Computed values

Q: What does DFT-PBEsol give for TiV3In2C2 [P3m1]?
A: The cell volume is 106.6 Å³ and the number of atoms in the cell is 8.

Q: What does MACE-MPA-0 (machine-learned potential) give for monoclinic MoTiZr2Si4 [Pm, No. 6]?
A: The cell volume is 128.5 Å³, the number of formula units Z is 1 and the volume per atom is 16.06 Å³.

Q: What does DFT-r2SCAN give for orthorhombic Y3O4F [Cmc2_1, No. 36]?
A: The cell volume is 538.6 Å³ and the number of formula units Z is 4.

Task: estimate the r2SCAN+rVV10 result for ScInSe3 [Cmc21].
Answer: cell volume 511.8 Å³ and number of atoms in the cell 20

Task: estimate the DFT-PBE result for ThCr2Si2-type Ir2LuSi2.
Answer: cell volume (10 atoms) 163.2 Å³ and volume per atom 16.32 Å³

Q: What does r2SCAN+D3(BJ) give for rhombohedral TaO2H [R3m, No. 160]?
A: The cell volume (hexagonal axes) is 116.5 Å³ and the number of atoms in the cell is 12.

Task: estimate the DFT-PBEsol result for triclinic Ga2CdZn3N2O4 [P1, No. 1].
Answer: cell volume 147.9 Å³, number of formula units Z 1 and volume per atom 12.33 Å³

Task: estimate the DFT-PBEsol result for InGeTe2 [P4/mmm].
Answer: cell volume (Z = 1) 109.7 Å³

Q: What does DFT-PBE give for orthorhombic InB2N3 [Cmc2_1, No. 36]?
A: The cell volume is 205.3 Å³ and the number of atoms in the cell is 24.

Task: estimate the DFT-HSE06 result for cubic Ag3PO4 [P-43n, No. 218].
Answer: cell volume 222.4 Å³ and number of formula units Z 2

Q: What does PET-MAD-S 1.6 (machine-learned potential) give for tetragonal PdZr8 [I4/mmm, No. 139]?
A: The cell volume (Z = 2) is 395.1 Å³.

Q: What does DFT-PBEsol give for Hg5ZnSe5Te [Pmm2]?
A: The cell volume is 345.3 Å³ and the number of atoms in the cell is 12.